Sr3W2O9 (space group No. 15), O-site vacancy, 8f (0.16, 0.01, 0.41) by r2SCAN with HSE06 band edges (remark: further charges may be stable) → (+2/+1) CTL above the VBM 3.42 eV, (+2/+1) CTL below the CBM 0.87 eV
amorphous SiO2, Mn on Si's site, mean over sites by hybrid DFT (HSE06) (remark: this method failed its lab check; a learned potential made the glass; HSE06 spreads holes too much in silica) → (+1/0) CTL above the VBM 1.25 eV, (+1/0) CTL below the CBM 6.24 eV, (0/-1) CTL above the VBM 3.38 eV, (0/-1) CTL below the CBM 4.11 eV, (-1/-2) CTL above the VBM 5.98 eV, (-1/-2) CTL below the CBM 1.51 eV
fergusonite YNbO4, Fe-for-Nb substitution by r2SCAN with HSE06 band edges → (-2/-3) CTL above the VBM 4.71 eV
Sc3InS6 (space group R3), Mg on In's site by r2SCAN with HSE06 band edges → (+1/-1) CTL above the VBM 0.37 eV, (+1/-1) CTL below the CBM 2.03 eV
HfZrO4 (space group Pc), Sc on Hf's site next to Sr on Hf's site, an ordered alloy by PBE0 → (0/-1) CTL above the VBM 1.25 eV, (-1/-3) CTL above the VBM 1.98 eV
Pb3ZrTi2O9 (space group No. 8), Pb antisite on the Zr site by hybrid DFT (HSE06) → (0/-2) CTL above the VBM 1.80 eV, (0/-2) CTL below the CBM 1.58 eV
Te33.33O66.67 glass, holes trapped by the film itself, mean of the individual site values by DFT (r2SCAN) (remark: the same calculation in HSE06 failed its lab check; a learned potential made the glass) → (+2/+1) CTL above the VBM 1.02 eV, (+1/0) CTL above the VBM 0.32 eV, (+2/0) CTL above the VBM 0.67 eV
Ba3Sn2P4 (space group P21/c), interstitial H by r2SCAN+rVV10 with HSE06 band edges → (+1/-1) CTL above the VBM 1.10 eV, (+1/-1) CTL below the CBM 0.24 eV